First-principles data

## Ni4PdPt [Pmmm]
r2SCAN meta-GGA results
remark: metallic, and in good metals electrons carry most of the heat
B/G: 2.56
longitudinal sound velocity vL: 5.14 km/s
speed of sound (transverse waves): 2.61 km/s
average elastic wave velocity vm: 2.92 km/s
θ_Debye: 377 K
amorphous limit of the lattice thermal conductivity: 1.1 W/(m K)

## TlCu2MnTe4 [I-42m]
r²SCAN+rVV10 results
saturation magnetization: 0.20 T
spin polarization P at the Fermi energy: 99 %

## Sr6ScGa(BO3)6 [R-3], calculated at 300 K
r2SCAN meta-GGA results
cubic anharmonic force as a percentage of the harmonic force at classical thermal displacements: 14
percentage share of four-phonon interactions in the scattering of heat-conducting phonons: 5
percentage of κ_lat carried by phonon coherences: 15

## PdAl [R-3]
r2SCAN meta-GGA results
partial DOS of Pd 4d states at EF per eV and Pd atom: 0.14
partial DOS of Al 3p states at EF per eV and Al atom: 0.20

## R-3m PdCoO2(01-12) on P63cm YInO3(11-20)
r²SCAN+rVV10 results
remark: this method failed a lab check: work of separation
separation work: 1.10 J/m²

## YAu4In [P4/mmm]
r2SCAN meta-GGA results
ε2 at 3 eV excluding the intraband (Drude) term: 8.9
ε2 at 5 eV excluding the intraband (Drude) term: 5.8

## Tl2CaCdF6 [P4/mmm]
HSE06 hybrid DFT results
calculated energy band gap: 5.5 eV

## Ag2GeS3 [Cc]
r²SCAN+SOC results
remark: The undoped crystal's own electrons and holes change the coefficient by 10 μV/K or more up to 10¹⁹ per cm³ at 900 K, and the second set's often at heavier doping and lower temperature too. Those values, of which some even have their sign reversed, hang on the gap, and on giving electrons and holes the same relaxation time. r2SCAN usually makes a gap too narrow. HSE06 gives these bands a gap of 1.54 eV
intrinsic Seebeck coefficient at 600 K with DOS scattering: -682 uV/K
intrinsic Seebeck coefficient at 900 K with DOS scattering: -433 uV/K

## CoMoN2 [P6_3/mmc]
r2SCAN meta-GGA results
remark: doubtful
formation enthalpy: -0.3 eV/atom

## BaMo2TeO9 [P21], at 300 K
r2SCAN meta-GGA results
phonon thermal conductivity in the a direction inside one 100 nm grain: 1.0 W/(m K)
lattice thermal conductivity κL of an individual 100 nm crystallite along the b axis: 1.0 W/(m K)
intragranular κ_lat along the c axis (grain size 100 nm): 0.76 W/(m K)

## FeCo2Pd5 [Cmmm]
HSE06 hybrid DFT results
magnetic moment: 1.2 Bohr magnetons per atom

## Ta4Co5As5 [I-4], Ta vacancy
r²SCAN with HSE06 band edges results
PL band width W(300 K) for hole capture by the -2 state: 0.22 eV